We ran r²SCAN on Ti4O3N2 (space group Pmmn) and found that its largest atomic magnetic moment is 0.32 μ_B, its μ_0M_s is 0.00 T, its absolute spin polarisation at the Fermi level is 0.00 % and its energy of the lowest non-ferromagnetic order relative to the ferromagnetic state is -7 meV per magnetic atom.

We ran r2SCAN+rVV10 with HSE06 band edges on the point defect I_Te in sphalerite zinc telluride (at the defect's most favorable μ limit) and found that its energy of formation for net charge +1 with the electron chemical potential at the VBM is -0.42 eV and its energy of formation for net charge 0 with the electron chemical potential at the VBM is 1.89 eV.